Simulation summary

According to LDA, Al6Ru5Pt (space group Cmmm) (remark: doubtful: it includes the strain energy of another functional's geometry) has a formation energy of -0.77 eV per atom.
According to HSE06, a (0001) film of Ba2NiF6 (about 9 Å thick (on the ordered crystal's own axes), with Sr for the outermost Ba) has an ionization energy of 7.00 eV.
According to r2SCAN+U, AmCr4La3O12 (space group Pm) has an energy above hull of 4 meV/atom, a density of 7.51 g/cm³ and a formation energy with spin-orbit coupling of -3.127 eV/atom.
According to r2SCAN, MnNi2 (space group Pnma) has a states at the Fermi level per eV per atom of its element (Mn 3d) of 0.27 and a states at the Fermi level per eV per atom of its element (Ni 3d) of 0.57.
At the HSE06 + SOC level, OsSbTe (space group P21/c) shows a undoped Seebeck coefficient (900 K) of 125 μV/K.
At the r2SCAN level, Ca3LiSi2N5 (space group C2/c) shows an energy above hull of 0.0 meV/atom, a cohesive energy of 5.07 eV/atom and a density of 3.11 g/cm³.
According to r2SCAN with HSE06 band edges, the point defect V(Al) in AlYTeO6 (space group P-31c) (Δμ at the growth limit of lowest defect ΔHf) has a formation energy with Fermi level at valence band top (charge +2) of 3.58 eV, a formation energy with Fermi level at valence band top (charge +1) of 4.77 eV, a formation energy with Fermi level at valence band top (charge -1) of 8.14 eV, a formation energy with Fermi level at valence band top (charge -2) of 10.07 eV and a formation energy with Fermi level at valence band top (charge -3) of 12.67 eV.
According to r2SCAN, Y4Ir7Sn6 (space group Im-3m) has an interband ε2 (3 eV) of 21 and an interband ε2 (5 eV) of 9.4.
According to r2SCAN, KZn4As2P (space group P4/mmm) has a magnetic moment of 0.00 μB per atom.
According to r2SCAN+U, KNiC2O6 (space group R-3) has a shear modulus of 25.9 GPa, a Young's modulus of 66.6 GPa, a Poisson ratio of 0.29, a density of 2.97 g/cm³, a hydrostatic bulk modulus of 49.5 GPa and a universal anisotropy index of 2.1.
According to r2SCAN shifted to the HSE06 gap + SOC, Bi2ZnCs4 (space group C2221) has a calculated onset above band gap of 0.52 eV, an onset of direct absorption at 10 per μm of 1.72 eV, a direct absorption at 589 nm of 17 per μm and an efficiency of an ideal solar cell 0.5 μm thick by direct absorption of 15.0 %.
At the r2SCAN+rVV10 level, MnVTa (space group Imma) shows a formation energy of -0.18 eV per atom.
At the r2SCAN level, Ga3LaSrO7 (space group Cmm2) shows an isochoric specific heat at 298 K of 0.426 J/(g K).
At the HSE06 + SOC level, n-type conduction in ZrMg2O4 (space group C2/m) shows a Seebeck coefficient at 900 K (doping 1e+18 per cm³) of -662 μV/K, a Seebeck coefficient at 900 K (doping 1e+19 per cm³) of -465 μV/K, a Seebeck coefficient at 900 K (doping 1e+20 per cm³) of -275 μV/K and a Seebeck coefficient at 900 K (doping 1e+21 per cm³) of -126 μV/K.
According to r2SCAN, IrTiSb (space group P4/nmm) has a formation energy of -0.54 eV per atom.
According to r2SCAN, Ca2PI (space group R-3m) has a magnetic moment of 0.00 μB per atom.
At the r2SCAN+rVV10 with HSE06 band edges level, Fm-3m TbAs(100) on F-43m AlAs(110) (remark: this method failed a lab check: a barrier's change between two metals on one substrate; 4f levels left out) shows an electron barrier of 0.51 eV and a hole barrier of 1.47 eV.
At the r2SCAN with the gap of VASP's r2SCAN, with independent particles level, In2Y2Te3Se (space group R3m) (gap: own, wavelength: 365, period: 100, width: 30, height: 150) shows a film's refractive index n at 365 nm of 3.70 and a film's extinction coefficient k at 365 nm of 2.22.
At the r2SCAN level, a self-trapped hole polaron in chalcopyrite Ga2AsP (remark: no self-trapped carrier was found) shows a trapping energy of 0.00 eV.
According to r2SCAN, PdRuLaGe2 (space group I-4m2) has a field gradient Vzz (La) of -5.61 ×10²¹ V/m², a field gradient's asymmetry (La) of 0.00, a quadrupole coupling size (La) of 27.9 MHz, a highest NQR line (La) of 5.99 MHz, a field gradient Vzz (Ru) of -5.36 ×10²¹ V/m² and a field gradient's asymmetry (Ru) of 0.00.
At the r2SCAN+rVV10 level, PaPb2K3S6 (space group C2/m) shows a nearest neighbours (Pa–S) of 2.67 Å, a nearest neighbours (Pb–S) of 2.96 Å and a nearest neighbours (K–S) of 3.12 Å.
At the r2SCAN level, Ni4SbAs (space group Imma) shows a mean Bader charge (Ni) of 0.00 e, a mean Bader charge (Sb) of 0.21 e and a mean Bader charge (As) of -0.21 e.
According to r2SCAN, RuFe4Ti5 (space group P4/mmm) has a volume of 13.1 Å³ per atom.
At the r2SCAN level, Pd2RhZr (space group P4/mmm) shows a plasma frequency of 4.37 eV, a rms Fermi velocity of 4.02 ×10⁵ m/s, a resistivity times mean free path of 12.0 ×10⁻¹⁶ Ω m², a lowest plasma frequency of 4.11 eV, a highest plasma frequency of 4.85 eV and a resistivity times mean free path along best axis of 9.17 ×10⁻¹⁶ Ω m².
According to a photodiode's simulation (drift-diffusion, with HSE06's gap and AMSET on r2SCAN's bands), silicon disulfide (space group P42/nmc) (wavelength: 248, thickness: 2000, diameter: 50, bias: 3, gap: HSE06, bands: semilocal) has a photodiode bandwidth of 5.58 GHz, a quantum efficiency at 248 nm of 96 %, a bandwidth-efficiency product of 5.38 GHz and a saturation current density of 477.7 A/cm².
At the PBEsol level, AgCoBa2N2 (space group Pmmm) shows a formation energy of -0.37 eV per atom.
At the r2SCAN level, Re2P (space group Pnma) shows a permittivity at 633 nm (ε1) of 19 and a permittivity at 633 nm (ε2) of 25.
At the r2SCAN shifted to the HSE06 gap level, Lu4Ba3O9 (space group R3) shows a refractive index at long wavelengths of 1.96, an electronic permittivity of 3.85, a refractive index at 589 nm of 2.00, a birefringence at long wavelengths of 0.029, a birefringence at 589 nm of 0.033 and a Abbe number of 39.
According to r2SCAN, In2Mg2Sr (space group I4/mmm) has a mean interband ε2 from 800 to 2500 nm of 16.
At the WC level, platinum tribromide (space group P321) shows a density of states within about 0.4 eV of the Fermi level of 0.564 states/eV per atom.
At the r2SCAN, harmonic level, D022 hafnium trialuminide shows a lowest optical phonon at Γ (negative if imaginary) by r2SCAN of 135 cm⁻¹, a highest phonon at Γ without the LO shift by r2SCAN of 338 cm⁻¹, a lowest phonon among the waves that double the cell (negative if imaginary) by r2SCAN of 101 cm⁻¹, a most imaginary phonon (negative, or 0 if there is none) by r2SCAN of 0 cm⁻¹, a top of the phonon spectrum by r2SCAN of 352 cm⁻¹ and a mean phonon frequency by r2SCAN of 227 cm⁻¹.
At the r2SCAN+U level, PuFr2O5 (space group P4/mmm) shows a mean Bader charge (Fr) of 0.92 e, a mean Bader charge (Pu) of 2.76 e and a mean Bader charge (O) of -0.92 e.